DFT results

Cu2CdIn2Se5 (Cm, #8) | r2SCAN + spin-orbit coupling (remark: The undoped crystal's own electrons and holes change the coefficient by 10 μV/K or more up to 10¹⁹ per cm³ at 300 K, up to 10²⁰ at 600 K and up to 10²⁰ at 900 K, and the second set's often at heavier doping and lower temperature too. Those values, of which some even have their sign reversed, hang on the gap, and on giving electrons and holes the same relaxation time. r2SCAN can close a real gap. HSE06 gives these bands a gap of 0.58 eV) | σ3/τ (undoped, 300 K): 0.62 ×10¹⁸ per Ω m s | σ3/τ (undoped, 600 K): 1.6 ×10¹⁸ per Ω m s | σ3/τ (undoped, 900 K): 2.9 ×10¹⁸ per Ω m s
BiAsSe3 (P21/m, #11) | r2SCAN + spin-orbit coupling (remark: The undoped crystal's own electrons and holes change the coefficient by 10 μV/K or more up to 10¹⁸ per cm³ at 300 K, up to 10¹⁹ at 600 K and up to 10²⁰ at 900 K, and the second set's often at heavier doping and lower temperature too. Those values hang on the gap, and on giving electrons and holes the same relaxation time. r2SCAN usually makes a gap too narrow. HSE06 gives these bands a gap of 0.30 eV) | σ3/τ (undoped, 300 K): 0.030 ×10¹⁸ per Ω m s | σ3/τ (undoped, 600 K): 0.54 ×10¹⁸ per Ω m s | σ3/τ (undoped, 900 K): 1.9 ×10¹⁸ per Ω m s
BaMgSi (Pnma) | r2SCAN + spin-orbit coupling (remark: The undoped crystal's own electrons and holes change the coefficient by 10 μV/K or more up to 10¹⁸ per cm³ at 300 K, up to 10¹⁹ at 600 K and up to 10²⁰ at 900 K, and the second set's often at heavier doping and lower temperature too. Those values hang on the gap, and on giving electrons and holes the same relaxation time. r2SCAN usually makes a gap too narrow. HSE06 gives these bands a gap of 0.37 eV) | intrinsic conductivity per unit relaxation time (σ/τ) at T = 300 K: 0.020 ×10¹⁸ per Ω m s | intrinsic conductivity per unit relaxation time (σ/τ) at T = 600 K: 0.73 ×10¹⁸ per Ω m s | intrinsic conductivity per unit relaxation time (σ/τ) at T = 900 K: 3.1 ×10¹⁸ per Ω m s
Cu3AsSe2S2 (C2, #5) | r2SCAN + spin-orbit coupling (remark: The undoped crystal's own electrons and holes change the coefficient by 10 μV/K or more up to 10²¹ per cm³ at 300 K, up to 10²¹ at 600 K and up to 10²¹ at 900 K, and the second set's often at heavier doping and lower temperature too. Those values hang on the overlap, and on giving electrons and holes the same relaxation time. r2SCAN can close a real gap. HSE06 gives these bands a gap of 0.21 eV) | intrinsic conductivity per unit relaxation time (σ/τ) along the best-conducting principal axis at T = 300 K: 31 ×10¹⁸ per Ω m s | intrinsic conductivity per unit relaxation time (σ/τ) along the best-conducting principal axis at T = 600 K: 35 ×10¹⁸ per Ω m s | intrinsic conductivity per unit relaxation time (σ/τ) along the best-conducting principal axis at T = 900 K: 43 ×10¹⁸ per Ω m s | second-highest principal conductivity over scattering time at 300 K without doping: 30 ×10¹⁸ per Ω m s | second-highest principal conductivity over scattering time at 600 K without doping: 35 ×10¹⁸ per Ω m s | second-highest principal conductivity over scattering time at 900 K without doping: 43 ×10¹⁸ per Ω m s
La2BiO5 (P21/c, #14) | r2SCAN + spin-orbit coupling (remark: The undoped crystal's own electrons and holes change the coefficient by 10 μV/K or more up to 10²⁰ per cm³ at 300 K, up to 10²⁰ at 600 K and up to 10²¹ at 900 K, and the second set's often at heavier doping and lower temperature too. Those values, of which some even have their sign reversed, hang on the gap, and on giving electrons and holes the same relaxation time. r2SCAN usually makes a gap too narrow. HSE06 gives these bands a gap of 0.11 eV) | intrinsic conductivity per unit relaxation time (σ/τ) along the best-conducting principal axis at T = 300 K: 6.9 ×10¹⁸ per Ω m s | intrinsic conductivity per unit relaxation time (σ/τ) along the best-conducting principal axis at T = 600 K: 18 ×10¹⁸ per Ω m s | intrinsic conductivity per unit relaxation time (σ/τ) along the best-conducting principal axis at T = 900 K: 26 ×10¹⁸ per Ω m s | second-highest principal conductivity over scattering time at 300 K without doping: 1.3 ×10¹⁸ per Ω m s | second-highest principal conductivity over scattering time at 600 K without doping: 4.2 ×10¹⁸ per Ω m s | second-highest principal conductivity over scattering time at 900 K without doping: 7.4 ×10¹⁸ per Ω m s
AgBO2 (silver metaborate) (Cc, #9) | r2SCAN + spin-orbit coupling | intrinsic conductivity per unit relaxation time (σ/τ) at T = 900 K: 0.00020 ×10¹⁸ per Ω m s
TeS (P1, #1) | HSE06 + spin-orbit coupling | intrinsic conductivity per unit relaxation time (σ/τ) along the best-conducting principal axis at T = 600 K: 2.1e-05 ×10¹⁸ per Ω m s | intrinsic conductivity per unit relaxation time (σ/τ) along the best-conducting principal axis at T = 900 K: 0.0030 ×10¹⁸ per Ω m s | second-highest principal conductivity over scattering time at 600 K without doping: 1.1e-05 ×10¹⁸ per Ω m s | second-highest principal conductivity over scattering time at 900 K without doping: 0.0020 ×10¹⁸ per Ω m s | σ3/τ (undoped, 600 K): 7.8e-06 ×10¹⁸ per Ω m s | σ3/τ (undoped, 900 K): 0.0013 ×10¹⁸ per Ω m s
LaCuZnP2 (P3m1, #156) | r2SCAN + spin-orbit coupling (remark: The undoped crystal's own electrons and holes change the coefficient by 10 μV/K or more up to 10¹⁸ per cm³ at 300 K, up to 10¹⁹ at 600 K and up to 10²⁰ at 900 K, and the second set's often at heavier doping and lower temperature too. Those values, of which some even have their sign reversed, hang on the gap, and on giving electrons and holes the same relaxation time. r2SCAN usually makes a gap too narrow. HSE06 gives these bands a gap of 0.48 eV) | undoped electrical conductivity over relaxation time along the a axis at 300 K: 0.023 ×10¹⁸ per Ω m s | undoped electrical conductivity over relaxation time along the a axis at 600 K: 0.72 ×10¹⁸ per Ω m s | undoped electrical conductivity over relaxation time along the a axis at 900 K: 2.9 ×10¹⁸ per Ω m s | σc/τ (undoped, 300 K): 0.023 ×10¹⁸ per Ω m s | σc/τ (undoped, 600 K): 0.71 ×10¹⁸ per Ω m s | σc/τ (undoped, 900 K): 2.8 ×10¹⁸ per Ω m s
Y2Cu2O2TeSe (P4mm) | HSE06 + spin-orbit coupling | intrinsic conductivity per unit relaxation time (σ/τ) at T = 900 K: 5.1e-05 ×10¹⁸ per Ω m s
ordered CuIn0.5Al0.5Te2 (I-4, #82) | r2SCAN + spin-orbit coupling (remark: The undoped crystal's own electrons and holes change the coefficient by 10 μV/K or more up to 10¹⁸ per cm³ at 900 K, and the second set's often at heavier doping and lower temperature too. Those values hang on the gap, and on giving electrons and holes the same relaxation time. r2SCAN usually makes a gap too narrow. HSE06 gives these bands a gap of 1.34 eV) | intrinsic conductivity per unit relaxation time (σ/τ) at T = 600 K: 0.0014 ×10¹⁸ per Ω m s | intrinsic conductivity per unit relaxation time (σ/τ) at T = 900 K: 0.042 ×10¹⁸ per Ω m s
KZn4P3 (R-3m, #166) | HSE06 + spin-orbit coupling | undoped electrical conductivity over relaxation time along the a axis at 600 K: 0.00024 ×10¹⁸ per Ω m s | undoped electrical conductivity over relaxation time along the a axis at 900 K: 0.019 ×10¹⁸ per Ω m s | σc/τ (undoped, 600 K): 2e-05 ×10¹⁸ per Ω m s | σc/τ (undoped, 900 K): 0.0012 ×10¹⁸ per Ω m s
SrZn2As2 (P-3m1) | HSE06 + spin-orbit coupling | intrinsic conductivity per unit relaxation time (σ/τ) at T = 600 K: 0.00020 ×10¹⁸ per Ω m s | intrinsic conductivity per unit relaxation time (σ/τ) at T = 900 K: 0.012 ×10¹⁸ per Ω m s